With DFT-LDA, we obtain for As2 B1 In1 in P3m1, no. 156 a volume of the unit cell of 79.25 Å³, a number of atoms in the cell of 4 and a volume per atom of 19.81 Å³.
With GGA-PBEsol, we obtain for Pb5 S1 Te4 in I4/mmm, no. 139 a cell volume of 639.7 Å³ and a number of formula units Z of 2.
With r²SCAN+U, we obtain for the rubidium iron fluoride RbFe2F6 in Pnma, no. 62 a volume of the conventional unit cell of 529.6 Å³ and a number of formula units Z of 4.
With GGA-PBE, we obtain for the lutetium indium oxide LuInO3 in R-3c, no. 167 a unit cell volume (hexagonal axes, Z = 6) of 429.0 Å³ and a volume per atom of 14.30 Å³.
Calculations on the neodymium gallium germanide NdGaGe in P-6m2, no. 187 with GGA-PBE (remark: not the ground state) yield a unit-cell volume of 68.47 Å³ and a number of formula units Z of 1.
With r²SCAN+rVV10, we obtain for C5H11CuN3O3 in P-1, no. 2 a unit-cell volume (46 atoms) of 383.2 Å³.
Calculations on HfRh2Zn in Fm-3m with GGA-PBEsol yield a cell volume V of 238.0 Å³ and a number of atoms in the cell of 16.
Calculations on the gold arsenide Au3As in Pm-3m, no. 221 with PBE+D3 yield a cell volume (4 atoms) of 70.52 Å³ and a volume per atom of 17.63 Å³.
Calculations on Ag1 Cu1 Se2 Si1 Te2 Zn1 in C2, no. 5 with BEEF-vdW yield a conventional cell volume of 429.4 Å³ and a number of atoms in the cell of 16.
Calculations on Cr3BO6 in Pnma with r2SCAN meta-GGA yield a cell volume V of 366.0 Å³, a number of formula units Z of 4 and a volume per atom of 9.150 Å³.
With r2SCAN meta-GGA, we obtain for ordered Sr0.5Ca0.5Au2Sn2 in P4mm, no. 99 a cell volume V of 247.0 Å³ and a number of atoms in the cell of 10.
With PET-OMat-S (machine-learned potential), we obtain for high-temperature hexagonal cesium copper trichloride in P63/mmc, no. 194 a cell volume V (Z = 2) of 279.5 Å³.